OSb2SrTi2 (P4/mmm) was studied in r2SCAN meta-GGA, where its Vzz at the Sr nucleus equals 0.13 ×10²¹ V/m², its η of the EFG at Sr equals 0.76, its magnitude of CQ(Sr) equals 0.928 MHz, its highest nuclear quadrupole resonance frequency of strontium equals 0.147 MHz, its Vzz at the Ti nucleus equals 6.85 ×10²¹ V/m² and its η of the EFG at Ti equals 0.06.
Mo4Ta5V (P4/mmm) was studied in r2SCAN meta-GGA, where its Ta 5d projected DOS at the Fermi level (states/eV per Ta atom) equals 0.52, its V 3d projected DOS at the Fermi level (states/eV per V atom) equals 1.16 and its Mo 4d projected DOS at the Fermi level (states/eV per Mo atom) equals 0.64.
Within r2SCAN with HSE06's shift, 79.5ZrO2–20.5La2O3 glass (mol%) (remark: a learned potential made the glass) is found to have a calculated Tauc optical gap of 5.195 eV and an index of refraction (n) for 633 nm light of 2.137.
Holes in ScInO3 (R-3) was studied in r2SCAN + spin-orbit coupling, where its S (300 K, doping 1e+18 cm⁻³) equals 786 uV/K, its S (300 K, doping 1e+19 cm⁻³) equals 588 uV/K, its S (300 K, doping 1e+20 cm⁻³) equals 391 uV/K and its S (300 K, doping 1e+21 cm⁻³) equals 202 uV/K.
Within r2SCAN+rVV10 and r2SCAN, F12Sb2Sr (P-1) is found to have a Frohlich constant for electrons of 5.34, an electron polaron binding energy Ep of 203 meV, a polaron-renormalized electron effective mass of 3.5 mₑ and an average longitudinal optical (LO) phonon energy of 35 meV.
LiO12SbTe3 (P2) was studied in r2SCAN meta-GGA, where its calculated smallest direct gap including spin–orbit coupling (SOC) equals 2.37 eV.
P-type conduction in BiHO6Se2 (Cmc21) was studied in r2SCAN + spin-orbit coupling, where its S (300 K, doping 1e+18 cm⁻³) equals 646 uV/K, its S (300 K, doping 1e+19 cm⁻³) equals 448 uV/K, its S (300 K, doping 1e+20 cm⁻³) equals 255 uV/K and its S (300 K, doping 1e+21 cm⁻³) equals 93 uV/K.
Within r2SCAN meta-GGA, HfZrNiSi2 (C2/m) is found to have an avg. Im ε_inter for λ from 800 to 2500 nm of 29.
Within DFT-LDA, Cu2FePt (I-4m2) is found to have a second-order elastic constant C12 of 195.2 GPa, a second-order elastic constant C13 of 192.4 GPa, a second-order elastic constant C33 of 282.7 GPa, a second-order elastic constant C44 of 103.6 GPa, a largest local magnetic moment (spin contribution) of 2.777 μ_B and an E_MCA (positive: easy axis, negative: easy plane) of 0.192 meV per atom.
Fe on Si's site in amorphous SiO2 (mean over sites) was studied in HSE06 hybrid DFT (remark: this method missed its lab check; a learned potential made the glass; HSE06 spreads holes too much in silica), where its Et − EV, vertical transition -2 → -1 equals 5.49 eV and its E_CBM − ε_vert(-2→-1) equals 2.00 eV.
Within r2SCAN+rVV10, AsBa2SbZn (P21/m) (at 300 K) is found to have a cubic anharmonic force as a percentage of the harmonic force at classical thermal displacements of 22, a Γ_4ph as a percentage of Γ_total for heat-carrying phonons of 11 and a percentage of κ_lat carried by phonon coherences of 7.
ZnAlBTe4 (I-4) was studied in DFT-LDA, where its mean atomic volume equals 27.0 Å3/atom.
tetragonal AlInP2(100) [zincblende (110)] with a tetragonal AlInAs2(112) [zincblende (110)] overlayer, coincidence cell 3 was studied in r2SCAN+rVV10 with dielectric-dependent hybrid r2SCAN band edges (remark: not checked against measurements), where its valence band offset Ev(film) − Ev(substrate) equals 0.54 eV and its conduction band offset Ec(film) − Ec(substrate) equals -0.24 eV.
BeCu2GeTe4 (I-4) was studied in r2SCAN+rVV10, where its first-order pressure coefficient of the electronic gap equals 28.5 meV/GPa, its calculated band gap volume deformation potential equals -1.70 eV, its calculated aV (lowest direct gap) equals -2.69 eV and its bulk modulus of elasticity equals 59.7 GPa.
Within r2SCAN meta-GGA, Pd6AgGe (P4/mmm) is found to have a Pd 4d projected DOS at the Fermi level (states/eV per Pd atom) of 0.62, an Ag 4d projected DOS at the Fermi level (states/eV per Ag atom) of 0.12, a Ge 4s projected DOS at the Fermi level (states/eV per Ge atom) of 0.17 and a Ge 4p projected DOS at the Fermi level (states/eV per Ge atom) of 0.25.
Within DD-r2SCANH, Cl8Hg2PdTl2 (C2/m) is found to have a calculated min. direct gap of 4.003 eV.